DFT results

Compound; Symmetry; Functional; Result
C22H24N4NiO8; P-1; r2SCAN+rVV10; "electric field gradient Vzz at Ni -5.04 ×10²¹ V/m²; Ni-site field-gradient asymmetry parameter 0.15; modulus of the nickel nuclear quadrupole coupling e²Qq/h 19.7 MHz; highest Ni NQR frequency 9.91 MHz"
Ca12Co7FeO24; P2; r2SCAN+U; "electric field gradient Vzz at Fe -6.49 ×10²¹ V/m²; Fe-site field-gradient asymmetry parameter 0.00"
RbAuPSeS2; C2/m; r2SCAN+rVV10; "electric field gradient Vzz at Se 50.8 ×10²¹ V/m²; Se-site field-gradient asymmetry parameter 0.14; electric field gradient Vzz at S 17.1 ×10²¹ V/m²; S-site field-gradient asymmetry parameter 0.94; modulus of the sulfur nuclear quadrupole coupling e²Qq/h 28.7 MHz; highest S NQR frequency 16.4 MHz"
Ag2Au2Zn3; C2/m; r2SCAN; "electric field gradient Vzz at Ag -2.13 ×10²¹ V/m²; Ag-site field-gradient asymmetry parameter 0.88"
C12H10N10Zn; P-1; r2SCAN+rVV10; "electric field gradient Vzz at Zn -1.08 ×10²¹ V/m²; Zn-site field-gradient asymmetry parameter 0.85; modulus of the zinc nuclear quadrupole coupling e²Qq/h 3.19 MHz; highest Zn NQR frequency 0.865 MHz"
MnZn2; P6/mmm; r2SCAN; "electric field gradient Vzz at Mn -3.01 ×10²¹ V/m²; Mn-site field-gradient asymmetry parameter 0.12; modulus of the manganese nuclear quadrupole coupling e²Qq/h 24.1 MHz; highest Mn NQR frequency 7.19 MHz; electric field gradient Vzz at Zn 5.05 ×10²¹ V/m²; Zn-site field-gradient asymmetry parameter 0.12"
Na2CoGeO4; Pmn2_1; r2SCAN+U; "electric field gradient Vzz at Na -1.38 ×10²¹ V/m²; Na-site field-gradient asymmetry parameter 0.33; modulus of the sodium nuclear quadrupole coupling e²Qq/h 3.47 MHz; highest Na NQR frequency 1.77 MHz; electric field gradient Vzz at Co 2.90 ×10²¹ V/m²; Co-site field-gradient asymmetry parameter 0.97"
Y3O4Br; Cmcm; r2SCAN; "electric field gradient Vzz at Br -8.22 ×10²¹ V/m²; Br-site field-gradient asymmetry parameter 0.59; modulus of the bromine nuclear quadrupole coupling e²Qq/h 61.3 MHz; highest Br NQR frequency 32.4 MHz"
Zr6ZnO; P-1; r2SCAN; "electric field gradient Vzz at Zn 1.21 ×10²¹ V/m²; Zn-site field-gradient asymmetry parameter 0.50; modulus of the zinc nuclear quadrupole coupling e²Qq/h 3.56 MHz; highest Zn NQR frequency 1.02 MHz; electric field gradient Vzz at O 1.57 ×10²¹ V/m²; O-site field-gradient asymmetry parameter 0.87"
Hf4GeSiC2; P-6m2; r2SCAN; "electric field gradient Vzz at Ge -20.1 ×10²¹ V/m²; Ge-site field-gradient asymmetry parameter 0.00; modulus of the germanium nuclear quadrupole coupling e²Qq/h 95.3 MHz; highest Ge NQR frequency 15.9 MHz; electric field gradient Vzz at Si -8.06 ×10²¹ V/m²; Si-site field-gradient asymmetry parameter 0.00"
YMn2Si; R3m; r2SCAN; "electric field gradient Vzz at Y -2.56 ×10²¹ V/m²; Y-site field-gradient asymmetry parameter 0.00; electric field gradient Vzz at Si 0.73 ×10²¹ V/m²; Si-site field-gradient asymmetry parameter 0.00"
Cs3NaHg2H8; P-3m1; r2SCAN; "electric field gradient Vzz at Na -0.044 ×10²¹ V/m²; Na-site field-gradient asymmetry parameter 0.00; modulus of the sodium nuclear quadrupole coupling e²Qq/h 0.110 MHz; highest Na NQR frequency 0.055 MHz"